## Rh2TaIn (P4/mmm)
r2SCAN meta-GGA results
rhodium electric field gradient (Vzz): 1.49 ×10²¹ V/m²
EFG asymmetry parameter η at the Rh site: 0.00
tantalum electric field gradient (Vzz): 4.04 ×10²¹ V/m²
EFG asymmetry parameter η at the Ta site: 0.00
Ta NQCC (absolute value): 310 MHz
highest NQR transition frequency for Ta: 66.4 MHz

## monolayer PbI2 on Nb(110)
r²SCAN+rVV10 results
remark: the sheet didn't stay whole
ideal work of separation (unrelaxed): 2.467 J/m^2
vertical distance between the monolayer and the surface: 2.318 Å
contact work function: 4.680 eV
VL shift on addition of the two-dimensional layer: -0.164 eV